Computed values

r²SCAN run on CdZn4Se4S in Imm2 finished: average Bader charge of Cd = 0.87 e, average Bader charge of Zn = 0.85 e, average Bader charge of Se = -0.83 e, average Bader charge of S = -0.95 e
r²SCAN run on WFe₂Ni in I4̄m2 finished: average Bader charge of W = 0.47 e, average Bader charge of Fe = 0.00 e, average Bader charge of Ni = -0.47 e
r²SCAN run on Mn₂Co₂NiPtAl₂ in P4̄m2 finished: average Bader charge of Mn = 0.63 e, average Bader charge of Co = -0.71 e, average Bader charge of Ni = -1.28 e, average Bader charge of Pt = -2.35 e, average Bader charge of Al = 1.90 e
r2SCAN+rVV10 run on BaCaMgAs₂ in Cmc2₁ finished: average Bader charge of Ba = 1.33 e, average Bader charge of Ca = 1.39 e, average Bader charge of Mg = 1.55 e, average Bader charge of As = -2.14 e
r²SCAN run on Mg9In2Al in P4/mmm finished: average Bader charge of Mg = 1.16 e, average Bader charge of In = -3.27 e, average Bader charge of Al = -3.88 e
r2SCAN+rVV10 run on BaSrMgSbAs in Cmc21 finished: average Bader charge of Ba = 1.25 e, average Bader charge of Sr = 1.43 e, average Bader charge of Mg = 1.52 e, average Bader charge of Sb = -2.13 e, average Bader charge of As = -2.06 e
r²SCAN run on Ca₃Pd₃Sn₈ in C2/m finished: average Bader charge of Ca = 1.38 e, average Bader charge of Pd = -0.86 e, average Bader charge of Sn = -0.19 e
r²SCAN run on BaSrPbO₄ in Cmcm finished: average Bader charge of Ba = 1.55 e, average Bader charge of Sr = 1.63 e, average Bader charge of Pb = 2.11 e, average Bader charge of O = -1.32 e
r2SCAN+U run on Sr₂CuF₆ in I4/mmm finished: average Bader charge of Sr = 1.74 e, average Bader charge of Cu = 1.42 e, average Bader charge of F = -0.82 e
r²SCAN run on LiAlSeS in Cc finished: average Bader charge of Li = 0.89 e, average Bader charge of Al = 2.30 e, average Bader charge of Se = -1.56 e, average Bader charge of S = -1.63 e
r²SCAN run on La₃Gd₅O₁₂ in I2₁2₁2₁ finished: average Bader charge of La = 2.10 e, average Bader charge of Gd = 2.12 e, average Bader charge of O = -1.41 e
r2SCAN+rVV10 run on AgCu₃In₄Te₈ in P1 finished: average Bader charge of Ag = 0.12 e, average Bader charge of Cu = 0.22 e, average Bader charge of In = 0.80 e, average Bader charge of Te = -0.50 e
r²SCAN run on CsTl(SO₄)₂ in P3̄ finished: average Bader charge of Cs = 0.93 e, average Bader charge of Tl = 1.88 e, average Bader charge of S = 4.07 e, average Bader charge of O = -1.37 e
r2SCAN+rVV10 run on C₂₆H₂₀CoN₁₀S₂ in C2/m finished: average Bader charge of Co = 1.41 e, average Bader charge of C = 0.38 e, average Bader charge of N = -1.36 e, average Bader charge of H = 0.10 e, average Bader charge of S = 0.14 e
r²SCAN run on Hf2AuC in P63/mmc finished: average Bader charge of Hf = 1.80 e, average Bader charge of Au = -1.38 e, average Bader charge of C = -2.23 e
r2SCAN+rVV10 run on Bi₃AmS₆ in P2₁/m finished: average Bader charge of Bi = 1.37 e, average Bader charge of Am = 1.78 e, average Bader charge of S = -0.98 e